Simulation summary

Crystal, Symmetry, Case, Theory, Remark, Result, experimental value
RbHSO₄, Pc, "F replacing O, site 2a at 0.84 0.49 0.94", r²SCAN with HSE06 band edges, -, (0/-1) thermodynamic transition level above the valence band edge 3.94 eV; (0/-1) thermodynamic transition level below the conduction band edge 3.43 eV, -
24R-SiC, R3m, "P replacing C, site 3a at 0 0 0.11", hybrid DFT (HSE06), -, (+1/0) thermodynamic transition level above the valence band edge 2.54 eV; (+1/0) thermodynamic transition level below the conduction band edge 0.07 eV, "SiC (6H, P63mc): defect level below the conduction band = 110 meV (for P, donor, cubic sites, electrical measurements), defect level below the conduction band = 80 meV (for P, donor, hexagonal site)"
Sc₂(CN₂)₃, R3̄c, Zn replacing Sc, r²SCAN with HSE06 band edges, further charges may be stable, (0/-1) thermodynamic transition level above the valence band edge 1.01 eV; (0/-1) thermodynamic transition level below the conduction band edge 3.66 eV, -
Mo2O4(P2O7), Pnma, "Sb on Mo's site, site 4c at -0.0 0.25 0.22", hybrid DFT (HSE06), -, (0/-1) thermodynamic transition level above the valence band edge 2.89 eV; (0/-1) thermodynamic transition level below the conduction band edge 1.33 eV, -
wurtzite AlN, P63mc, S on N's site next to Si on Al's site, hybrid DFT (HSE06), -, (+2/+1) thermodynamic transition level above the valence band edge 4.19 eV; (+2/+1) thermodynamic transition level below the conduction band edge 1.41 eV; (+1/0) thermodynamic transition level above the valence band edge 4.31 eV; (+1/0) thermodynamic transition level below the conduction band edge 1.29 eV, -
CdZn₂Te₃, Cc, "Al replacing Zn, site 4a at 0.0 0.42 0.0", hybrid DFT (HSE06), -, (+1/0) thermodynamic transition level above the valence band edge 2.00 eV; (+1/0) thermodynamic transition level below the conduction band edge 0.01 eV, -
alpha-Al2O3, R-3c, Ti on Al's site next to interstitial H, DFT (r2SCAN), -, (+2/+1) thermodynamic transition level above the valence band edge 3.08 eV; (+1/0) thermodynamic transition level above the valence band edge 2.98 eV; (0/-1) thermodynamic transition level above the valence band edge 4.99 eV; (-1/-2) thermodynamic transition level above the valence band edge 6.44 eV, -
double perovskite Ca₂ScSbO₆, -, Ca monovacancy, r²SCAN with HSE06 band edges, further charges may be stable, (+4/+2) thermodynamic transition level above the valence band edge 0.03 eV; (+4/+2) thermodynamic transition level below the conduction band edge 5.75 eV; (-1/-2) thermodynamic transition level above the valence band edge 1.53 eV; (-1/-2) thermodynamic transition level below the conduction band edge 4.25 eV, -
MgZnS₂, P4̄m2, Al replacing Mg, DD-RSH-CAM, further charges may be stable, (+1/-1) thermodynamic transition level above the valence band edge 4.63 eV; (+1/-1) thermodynamic transition level below the conduction band edge 0.08 eV, -
K₂LiInAs₂, Cmce, Mg replacing Li, r²SCAN+rVV10 with HSE06 band edges, -, (+1/0) thermodynamic transition level above the valence band edge 1.40 eV; (+1/0) thermodynamic transition level below the conduction band edge 0.02 eV, -
CdGaPS, R3m, O on P's site, hybrid DFT (HSE06), -, (+1/-1) thermodynamic transition level above the valence band edge 1.59 eV; (+1/-1) thermodynamic transition level below the conduction band edge 0.54 eV, -
Mg4P6N12S, I-43m, S on N's site, r²SCAN with HSE06 band edges, -, (+1/-1) thermodynamic transition level above the valence band edge 4.38 eV; (+1/-1) thermodynamic transition level below the conduction band edge 1.97 eV, -
SrTiSiO₅, C2/c, Si monovacancy, hybrid DFT (HSE06), -, (+1/-2) thermodynamic transition level above the valence band edge 2.03 eV; (+1/-2) thermodynamic transition level below the conduction band edge 2.49 eV; (-2/-4) thermodynamic transition level above the valence band edge 2.20 eV; (-2/-4) thermodynamic transition level below the conduction band edge 2.32 eV, -
As₂O₅, P2₁2₁2₁, "N replacing O, site 4a at 0.21 0.22 0.25", hybrid DFT (HSE06), -, (0/-1) thermodynamic transition level above the valence band edge 2.37 eV; (0/-1) thermodynamic transition level below the conduction band edge 1.40 eV, -
β-Ga₂O₃, C2/m, Hf replacing Ga neighboring Ti replacing Ga, PBE0, -, (+2/+1) thermodynamic transition level above the valence band edge 3.52 eV, -
InSiSe3, P-31m, In vacancy, hybrid DFT (HSE06), further charges may be stable, (+3/+1) thermodynamic transition level above the valence band edge 0.44 eV; (+3/+1) thermodynamic transition level below the conduction band edge 1.20 eV; (+1/-1) thermodynamic transition level above the valence band edge 0.73 eV; (+1/-1) thermodynamic transition level below the conduction band edge 0.91 eV; (-1/-2) thermodynamic transition level above the valence band edge 1.04 eV; (-1/-2) thermodynamic transition level below the conduction band edge 0.59 eV, -